First-principles data

[r²SCAN+U] CoSnF₄ in P-1: energy above hull (E_hull) = 24 meV atom⁻¹, mass per unit volume = 5.08 g/cc, formation energy with SOC = -2.362 eV per atom
[r²SCAN+U] Cs₃MoF₇ in P4/mbm: energy above hull (E_hull) = 1 meV atom⁻¹, mass per unit volume = 4.52 g/cc
[r²SCAN+U] CuMg₃₁O₃₂ in P4/mmm: energy above hull (E_hull) = 7 meV atom⁻¹, mass per unit volume = 3.71 g/cc
[r2SCAN] Ra₂ScPaO₆ in Fm-3m: energy above hull (E_hull) = 0.0 meV atom⁻¹, cohesive energy = 6.63 eV per atom, mass per unit volume = 8.49 g/cc, formation energy with SOC = -3.599 eV per atom
[r²SCAN+U] CuIn2PuO8 in P-1: energy above hull (E_hull) = 104 meV atom⁻¹, mass per unit volume = 7.25 g/cc, formation energy with SOC = -1.808 eV per atom
[r²SCAN+rVV10] Pu₂OSeBr₂ in Pmc2₁: energy above hull (E_hull) = 74 meV atom⁻¹, cohesive energy = 5.01 eV per atom, mass per unit volume = 7.72 g/cc
[r2SCAN] CsNa₂TlF₆ in R3: energy above hull (E_hull) = 51 meV atom⁻¹, cohesive energy = 3.62 eV per atom, mass per unit volume = 4.87 g/cc, formation energy with SOC = -2.590 eV per atom
[r2SCAN] LiAg₂PbF₈ in P1: energy above hull (E_hull) = 40 meV atom⁻¹, cohesive energy = 3.37 eV per atom, mass per unit volume = 6.01 g/cc, formation energy with SOC = -1.912 eV per atom
[r²SCAN+rVV10] FrYS4 in P4/nbm: energy above hull (E_hull) = 0.0 meV atom⁻¹, mass per unit volume = 4.72 g/cc, formation energy with SOC = -1.444 eV per atom
[r²SCAN+U] monoclinic trisodium hexafluoroferrate: energy above hull (E_hull) = 0.0 meV atom⁻¹, mass per unit volume = 3.22 g/cc
[r²SCAN+rVV10] Cs₂EuNb₆Br₁₈ in R-3: energy above hull (E_hull) = 0.0 meV atom⁻¹, cohesive energy = 4.04 eV per atom, mass per unit volume = 5.17 g/cc
[r²SCAN+rVV10] Hg2SeO2F2 in P2/c: energy above hull (E_hull) = 27 meV atom⁻¹, cohesive energy = 2.75 eV per atom, mass per unit volume = 7.53 g/cc, formation energy with SOC = -1.074 eV per atom